First-principles data

Within r2SCAN, magnesium zinc telluride (MgZn2Te3) (Imm2) is found to have a unit-cell volume (12 atoms) of 363.2 Å³.

cobalt platinum nickel silicide (CoPtNi2Si4) (Pm) was studied in PBEsol, where its unit-cell volume (Z = 1) equals 99.88 Å³.

Within r2SCAN, calcium cobalt germanide (CaCo2Ge2) (I4/mmm) is found to have a unit-cell volume of 159.5 Å³ and a number of formula units Z of 2.

iron cobalt silicide (FeCo2Si2) (Pmma) was studied in r2SCAN, where its unit-cell volume equals 116.1 Å³, its number of atoms in the cell equals 10 and its volume per atom equals 11.61 Å³.

Sr4SSe3 (Pmmm) was studied in PET-MAD-S 1.6+D3(BJ) (machine-learned potential), where its unit-cell volume (8 atoms) equals 235.9 Å³.

indium aluminum antimonide (In6AlSb7) (R3m) was studied in r2SCAN, where its unit-cell volume (hexagonal axes) equals 1444 Å³, its number of formula units Z equals 3 and its volume per atom equals 34.39 Å³.

IrBe5 intermetallic (F-43m) was studied in r2SCAN, where its unit-cell volume equals 208.8 Å³, its number of atoms in the cell equals 24 and its volume per atom equals 8.700 Å³.

Within r2SCAN, calcium nickel antimonide (Ca5Ni2Sb) (I4/mcm) is found to have a unit-cell volume (32 atoms) of 864.6 Å³.